NaPrO2 (space group I41/amd), vacancy on the oxygen sublattice (VO), in the growth that favours it most; r2SCAN with HSE06 band edges (remark: further charges may be stable); formation energy ΔEf with the Fermi level at the center of the bandgap 0.35 eV
epsilon-Bi2O3, tin at the bismuth position (SnBi), in the growth that favours it most; r2SCAN with HSE06 band edges; formation energy ΔEf with the Fermi level at the center of the bandgap 1.45 eV
CdSc2Se4 (space group Fd-3m), cadmium-on-scandium antisite (CdSc), in the growth that favours it most; r2SCAN+rVV10 with HSE06 band edges; formation energy ΔEf with the Fermi level at the center of the bandgap 0.72 eV
Dy2O3 (space group P-3m1), hafnium at the dysprosium position (HfDy), in the growth that favours it most; r2SCAN with HSE06 band edges; formation energy ΔEf with the Fermi level at the center of the bandgap -0.79 eV